Calculated properties

DFT-r2SCAN gives marcasite-type NaO2 a conventional cell volume of 78.96 Å³, a number of formula units Z of 2 and a volume per atom of 13.16 Å³.
rev-vdW-DF2 gives Ag8SnSe6 (space group #31) (remark: it relaxed far from the starting structure) a conventional cell volume (Z = 2) of 690.0 Å³ and a volume per atom of 23.00 Å³.
r2SCAN+U predicts that LiFeP3O9 (space group #19) has a unit cell volume (56 atoms) of 632.2 Å³.
PBE0 gives marcasite FeTe2 (space group Pnnm) a cell volume of 127.3 Å³ and a number of atoms in the cell of 6.
DFT (LDA) predicts that Ge2SeTe (space group #123) has a unit cell volume (4 atoms) of 93.29 Å³.
DFT-HSE06 gives Li3Zn2SbO6 (space group #12) a cell volume (Z = 2) of 231.1 Å³.
r2SCAN+rVV10 predicts that In4Se3 (space group #58) has a volume of the unit cell (28 atoms) of 777.8 Å³.
DFT-PBEsol predicts that Ga2GeSe (space group #122) has a conventional cell volume (Z = 4) of 377.6 Å³.
PET-OMAD-S+D3(BJ) (machine-learned potential) gives In2Ga2P2SbAs (space group #8) a conventional cell volume of 393.5 Å³ and a number of formula units Z of 2.
DFT-PBE gives GeBi2Se2Te2 (space group #119) a unit-cell volume of 445.2 Å³ and a number of atoms in the cell of 14.
PET-OMat-S (machine-learned potential) predicts that Pt2Cu3Ga2 (space group #160) has a conventional cell volume (hexagonal axes) of 298.1 Å³ and a number of formula units Z of 3.
r2SCAN+U predicts that Ti3WO8 (space group #10) has a unit cell volume of 128.9 Å³ and a number of formula units Z of 1.